Calculated properties

orthorhombic barium antimonate (BaSb2O6) (space group Pbam) by PBEsol → conventional cell volume (18 atoms) 245.7 Å³
orthorhombic F8In2NpSr (space group Pmmm) by r2SCAN → conventional cell volume 211.9 Å³, number of atoms in the cell 12
hexagonal CInMoTi (space group P6_3mc) by r2SCAN → conventional cell volume (Z = 2) 117.2 Å³, volume per atom 14.65 Å³
triclinic Ba2SSe2 (space group P-1) by PBEsol → conventional cell volume 158.0 Å³, number of atoms in the cell 5
tetragonal Cd3S4Sn (space group P4/mmm) by PBEsol → conventional cell volume (Z = 1) 165.3 Å³
tetragonal BaPtSr (space group I4mm) by LDA → conventional cell volume (6 atoms) 197.8 Å³
rhombohedral MgNZr2 (space group R3m) by PBEsol → conventional cell volume (hexagonal axes) 212.9 Å³, number of formula units Z 3
LiNiH3 (space group Cmcm) by r2SCAN → conventional cell volume (Z = 4) 134.2 Å³
orthorhombic Mn2NTe (space group Cmcm) by r2SCAN → conventional cell volume 295.2 Å³, number of atoms in the cell 16
tetragonal BaGe3Ir (space group I4mm) by PBE → conventional cell volume (10 atoms) 217.6 Å³, volume per atom 21.76 Å³
hexagonal KNbSTe (space group P6_3mc) by r2SCAN → conventional cell volume 192.3 Å³, number of formula units Z 2
rhombohedral Ge3Se3Sn2Te2 (space group R-3m) by PET-MAD-S 1.6 (machine-learned potential) → conventional cell volume (hexagonal axes, 30 atoms) 782.9 Å³
tetragonal LaMgO4Y (space group P4/nmm) by r2SCAN → conventional cell volume (Z = 2) 184.0 Å³, volume per atom 13.14 Å³
hexagonal Ag5La (space group P6/mmm) by r2SCAN → conventional cell volume 129.4 Å³, number of formula units Z 1
cubic BaO6SbTa (space group F-43m) by MACE-MPA-0+D3(BJ) (machine-learned potential) → conventional cell volume (Z = 4) 512.8 Å³, volume per atom 14.25 Å³
MgHf2N (space group C2/m) by PBEsol → conventional cell volume (Z = 2) 135.1 Å³